Simulation summary

CuSiO3 (Pmma) | r2SCAN+U | energy gain ΔE of the spin-spiral (SS) state vs. the lowest collinear state 0.3 meV per magnetic atom